According to r²SCAN+U, Br$_{8}$K$_{3}$PuRb$_{3}$ (R-3m, #166) has a magnetisation of 0.11 T.
At the r²SCAN+U level, Ag$_{2}$FeMn$_{2}$O$_{12}$P$_{3}$ (C2, #5) shows a magnetisation of 0.25 T.
According to r²SCAN+U, Li$_{4}$O$_{6}$SnV (C2, #5) has a magnetisation of 0.10 T.
According to DFT-r2SCAN, Al3MnY (Pnma, orthorhombic) has a magnetisation of 0.37 T and a spin polarisation at Fermi level of -5 %.
According to DFT-r2SCAN, BaCeS$_{6}$Sn$_{2}$ (Pmc2$_{1}$, #26) has a magnetisation of 0.044 T and a spin polarisation at Fermi level of 76 %.
At the DFT-r2SCAN level, MnRuV$_{2}$ (P4/mmm, #123) shows a magnetisation of 0.051 T and a spin polarisation at Fermi level of 25 %.
According to r²SCAN+rVV10, La4IrPdTe2 (P2/m) has a magnetisation of 0.012 T and a spin polarisation at Fermi level of -6 %.
According to r²SCAN+U, SrV3O8 (C2/m) has a magnetisation of 0.069 T.
At the DFT-r2SCAN level, CuTa$_{2}$Zn$_{3}$ (P6$_{3}$/mmc, #194) shows a magnetisation of 0.068 T and a spin polarisation at Fermi level of -41 %.
At the DFT-r2SCAN level, Co$_{5}$NiPt$_{6}$ (Immm, #71) shows a magnetisation of 0.99 T and a spin polarisation at Fermi level of -59 %.
According to DFT-r2SCAN, F$_{5}$NaNb (C2/c, #15) has a magnetisation of 0.11 T.
According to DFT-r2SCAN, CrIrGa2 (Fm-3m) has a magnetisation of 0.69 T and a spin polarisation at Fermi level of 73 %.